formula & symmetry & theory & result \\
\hline
Li$_{2}$MnBr$_{4}$ & Cmmm & r²SCAN+U & energy above hull 3 meV/atom; density 3.85 g/cm³ \\
FeTi$_{5}$(PO$_{4}$)$_{6}$ & P1 & r²SCAN+U & energy above hull 54 meV/atom; density 3.25 g/cm³ \\
C8H14O8 & P-1 & r²SCAN+rVV10 & energy above hull 160 meV/atom; cohesive energy 4.56 eV/atom; density 1.60 g/cm³ \\
Ti$_{2}$VNiIr$_{2}$Al$_{2}$ & P$\bar{4}$m2 & r2SCAN meta-GGA & energy above hull 0.0 meV/atom; cohesive energy 5.89 eV/atom; density 9.54 g/cm³; formation energy with spin-orbit coupling -0.870 eV/atom \\